Calculated properties

With PBEsol, we obtain for Ga$_2$MnZr in Cmmm (remark: another spin order may be lower) a total spin moment of 2.52 μB per formula unit.

With r²SCAN, we obtain for RuHfSn$_2$O$_6$ in Fm$\bar{3}$m (remark: another spin order may be lower) a total spin moment of 2.0 μB per formula unit.

Calculations on SnLa$_2$Sb$_4$ in P$\bar{4}$m2 with r2SCAN+rVV10 yield a magnetic moment of 0.00 μB per formula unit.

With r2SCAN+rVV10, we obtain for AuMnTe$_2$ in R$\bar{3}$m a total magnetic moment per formula unit of 0.00 μB.

With r²SCAN, we obtain for V$_4$Th$_2$SrBaO$_{12}$ in Pm a magnetic moment per formula unit of 0.00 μB.

With r²SCAN, we obtain for VWMn2Si8 in Pmmm a magnetic moment of 0.03 μB/formula unit.

Calculations on Hf$_6$N$_2$Po in C222$_1$ with r²SCAN yield a magnetic moment of 0.00 μB/formula unit.

Calculations on Mn$_4$NiO$_5$ in R$\bar{3}$m with r2SCAN+U yield a total magnetic moment per formula unit of 0.00 μB.

Calculations on MoBr$_2$Cl$_3$ in P$\bar{1}$ with r2SCAN+U+rVV10 (remark: the magnetic order is undecided) yield a total magnetic moment of 1.00 μB per formula unit.

Calculations on Cu$_3$W$_3$MoYO$_{12}$ in R$\bar{3}$ with PBEsol (remark: another spin order may be lower) yield a net magnetic moment per f.u. of 0.6 Bohr magnetons.

With HSE06, we obtain for Ag$_3$Dy$_3$Si$_2$Ge in P$\bar{6}$2m (remark: another spin order may be lower) a net moment of 15.13 μB/formula unit.

With r2SCAN+U, we obtain for Fe$_4$KSi$_3$O$_{12}$ in P1 a net moment per formula unit of 1.0 μB.